DFT results

2D heterostructure BiOI/SnS
functional: r2SCAN+rVV10
interlayer adhesion energy: 14.1 meV/Å^2
interlayer spacing: 3.60 Å
interface dipole Δ: -0.0629 eV

CuInZrTe3 in P21/m
functional: r2SCAN+rVV10
elastic stiffness C11: 42.0 GPa
elastic stiffness C12: 18.0 GPa
elastic stiffness C13: 31.0 GPa
elastic stiffness C22: 76.7 GPa
elastic stiffness C23: 19.0 GPa
elastic stiffness C33: 52.6 GPa

Sb2Te5 in C2/m, no. 12, n-type carriers
functional: HSE06+SOC
Seebeck coefficient S at T = 600 K and doping concentration 1e+18 cm⁻³: -425 μV/K
Seebeck coefficient S at T = 600 K and doping concentration 1e+19 cm⁻³: -274 μV/K
Seebeck coefficient S at T = 600 K and doping concentration 1e+20 cm⁻³: -124 μV/K

Bi3ScO6 in Iba2
functional: r²SCAN
atomic volume: 16.4 Å^3/atom

Ga0.875In0.125As/GaSb0.125As0.875 heterojunction on a (110) GaSb0.125As0.875 substrate
functional: HSE06+SOC
E_c(GaSb0.125As0.875) - E_c(Ga0.875In0.125As): 0.092 eV
E_v(Ga0.875In0.125As) - E_v(GaSb0.125As0.875): -0.143 eV
theoretical band gap of Ga0.875In0.125As: 1.043 eV
theoretical band gap of GaSb0.125As0.875: 0.992 eV

Li2SbTe in Amm2, no. 38
functional: GGA-PBEsol
ΔE_f: -0.44 eV per atom

FeO6Pd2 in P-31m, no. 162, 2D slab, layer count 1
functional: rVV10
remark: doubtful
energy of cleavage: 0.46 J/m^2

Al3Co4V in P4/mmm, no. 123
functional: LDA
remark: doubtful
ΔE_f: -0.54 eV per atom

C8H20Cl2CoN4O4 in P-1, no. 2
functional: r2SCAN+rVV10
magnetic moment on the cobalt atom: 2.55 μB
magnetic moment on the chlorine atom: 0.04 μB

CuB2S4O16 in P-1, (-111) surface, ending in half a plane of O over 2 O, B, O, half a plane of O and O
functional: r²SCAN
perpendicular relaxation of the outermost oxygen atoms away from the slab's central plane: -0.43 Å

cubic Sc2O3 in Ia-3, Al on Sc's site next to Mg on Sc's site
functional: HSE
remark: the host may rearrange around Al_Sc–Mg_Sc(+1)
magnetic moment (q = +1): 2 μB

ErPdSn in P-62m, no. 189, neutral palladium vacancy, lattice site 1a (0 0 0), μ_Pd at the Pd-rich limit
functional: r²SCAN
energy of formation with atoms fixed at their unrelaxed positions: 2.18 eV
net magnetic moment change without the 4f contribution: 0.0 μB

Ca2FN2 in C2/c, no. 15, -1% isotropic strain within the (001) plane
functional: PET-OMat-S (machine-learned potential)
min. optical phonon freq. at Γ (imag. as negative): 126.5 1/cm

BeSe in P-3m1, no. 164
functional: HSE
theoretical E_g^dir: 5.14 eV
bandgap calculated with spin–orbit coupling (SOC): 3.64 eV
theoretical SOC-corrected minimum direct gap: 4.98 eV
measured: BeSe (F-43m): band gap = 4.2 eV; BeSe (zincblende, F-43m): smallest direct gap = 5.5 eV (direct gap at zone centre)

Ba4HfO6 in R-3c, no. 167
functional: r2SCAN shifted to the HSE06 gap
static refractive index n(0): 1.96
ε_∞: 3.84
RI at 589 nm: 2.00
Δn (long-wavelength limit): 0.032
589 nm birefringence: 0.035
V_d: 34

MnCm6Si2S14 in P3, no. 143
functional: HSE
theoretical E_g^dir: 2.64 eV
bandgap calculated with spin–orbit coupling (SOC): 2.55 eV

CsO5V2 in P21/c, no. 14
functional: r2SCAN+U
magnetic moment per atom: 0.00 μB per atom

Bi2Sn2Te5 in P-3m1, no. 164, n-type carriers
functional: r2SCAN+SOC
remark: The undoped crystal's own electrons and holes change the coefficient by 10 μV/K or more up to 10¹⁹ per cm³ at 300 K, up to 10²⁰ at 600 K and up to 10²⁰ at 900 K, and the second set's often at heavier doping and lower temperature too. Those values, of which some even have their sign reversed, hang on the overlap, and on giving electrons and holes the same relaxation time. r2SCAN can close a real gap. HSE06 gives these bands no gap
Seebeck coefficient S at T = 300 K and doping concentration 1e+18 cm⁻³: 127 μV/K
Seebeck coefficient S at T = 300 K and doping concentration 1e+19 cm⁻³: 80 μV/K
Seebeck coefficient S at T = 300 K and doping concentration 1e+20 cm⁻³: -47 μV/K

Al5CaZn2 in Immm, no. 71
functional: r²SCAN
plasma frequency: 4.05 eV
√⟨v_F²⟩: 6.96 ×10⁵ m/s
electrical resistivity times electron MFP: 23.2 ×10⁻¹⁶ Ω m²
lowest plasma frequency ω_p: 3.19 eV
maximum plasma energy ħω_p: 5.01 eV
ρλ along the most favorable axis: 16.3 ×10⁻¹⁶ Ω m²

IrO3Sr in Cmcm, no. 63
functional: r²SCAN
ΔE_f: -1.85 eV per atom

Br2HgO2Sr2 in C2/m, no. 12
functional: HSE
cell length a: 12.01 Å
cell length b: 4.050 Å
lattice parameter c: 8.142 Å

In2N2Sr in P63/mmc, no. 194
functional: r²SCAN
shear modulus: 63.0 GPa
modulus of elasticity: 156 GPa
Poisson coefficient: 0.24
volumetric mass density: 6.52 g/cm3
bulk modulus B: 98.5 GPa
universal anisotropy: 0.29

amorphous Si2N2O, Fe on Si's site, mean over sites
functional: r²SCAN
remark: the same calculation in HSE06 failed its lab check in oxides; a learned potential made the glass
(+/0) level relative to the valence band maximum: -0.20 eV
(0/−) level relative to the valence band maximum: 0.72 eV
(−/2−) level relative to the valence band maximum: 2.70 eV

AgO2Pt in P2/m, no. 10, temperature: 300 K
functional: r²SCAN
cubic anharmonic force as a percentage of the harmonic force at classical thermal displacements: 14
four-phonon scattering as a percentage of all scattering of heat-carrying phonons: 19
percentage contribution of tunneling to thermal conductivity: 1